## amorphous As28In12Se60
r²SCAN+rVV10 results
remark: a learned potential made the glass
harmonic phonon specific heat at 100 K: 0.218 J/(g K)
harmonic phonon specific heat at 150 K: 0.257 J/(g K)
harmonic phonon specific heat at 200 K: 0.275 J/(g K)
harmonic phonon specific heat at 250 K: 0.285 J/(g K)
harmonic phonon specific heat at room temperature: 0.290 J/(g K)
harmonic phonon specific heat at 400 K: 0.296 J/(g K)

## Fe₀.₅₄Co₀.₂B₀.₀₉P₀.₁₇ metallic glass
r2SCAN results
remark: a learned potential made the glass
harmonic phonon specific heat at 100 K: 0.246 J/(g K)
harmonic phonon specific heat at 150 K: 0.343 J/(g K)
harmonic phonon specific heat at 200 K: 0.400 J/(g K)
harmonic phonon specific heat at 250 K: 0.434 J/(g K)
harmonic phonon specific heat at room temperature: 0.456 J/(g K)
harmonic phonon specific heat at 400 K: 0.480 J/(g K)

## amorphous Zr53Hf40La7 oxynitride with 50% N
r²SCAN+rVV10 results
remark: a learned potential made the glass
harmonic phonon specific heat at 100 K: 0.135 J/(g K)
harmonic phonon specific heat at 150 K: 0.201 J/(g K)
harmonic phonon specific heat at 200 K: 0.253 J/(g K)
harmonic phonon specific heat at 250 K: 0.292 J/(g K)
harmonic phonon specific heat at room temperature: 0.320 J/(g K)
harmonic phonon specific heat at 400 K: 0.356 J/(g K)

## a-In₀.₁₉Si₀.₁₇Se₀.₆₄
r²SCAN+rVV10 results
remark: a learned potential made the glass
harmonic phonon specific heat at 500 K: 0.314 J/(g K)
harmonic phonon specific heat at 600 K: 0.317 J/(g K)

## a-Al₀.₇₇Ti₀.₂₃O₁.₆₁
r²SCAN+rVV10 results
remark: a learned potential made the glass
harmonic phonon specific heat at 500 K: 0.953 J/(g K)
harmonic phonon specific heat at 600 K: 1.00 J/(g K)

## a-Zr₀.₈₃Hf₀.₁Al₀.₀₇O₁.₉₇
r²SCAN+rVV10 results
remark: a learned potential made the glass
harmonic phonon specific heat at 100 K: 0.166 J/(g K)
harmonic phonon specific heat at 150 K: 0.264 J/(g K)
harmonic phonon specific heat at 200 K: 0.341 J/(g K)
harmonic phonon specific heat at 250 K: 0.397 J/(g K)
harmonic phonon specific heat at room temperature: 0.438 J/(g K)
harmonic phonon specific heat at 400 K: 0.490 J/(g K)

## a-Ge₀.₂₄Te₀.₂₆Se₀.₅
r²SCAN+rVV10 results
remark: a learned potential made the glass
harmonic phonon specific heat at 100 K: 0.197 J/(g K)
harmonic phonon specific heat at 150 K: 0.232 J/(g K)
harmonic phonon specific heat at 200 K: 0.249 J/(g K)
harmonic phonon specific heat at 250 K: 0.258 J/(g K)
harmonic phonon specific heat at room temperature: 0.263 J/(g K)
harmonic phonon specific heat at 400 K: 0.269 J/(g K)

## a-Ge₀.₂₃As₀.₄₂Te₀.₃₅
r²SCAN+rVV10 results
remark: a learned potential made the glass
harmonic phonon specific heat at 100 K: 0.195 J/(g K)
harmonic phonon specific heat at 150 K: 0.229 J/(g K)
harmonic phonon specific heat at 200 K: 0.244 J/(g K)
harmonic phonon specific heat at 250 K: 0.253 J/(g K)
harmonic phonon specific heat at room temperature: 0.257 J/(g K)
harmonic phonon specific heat at 400 K: 0.262 J/(g K)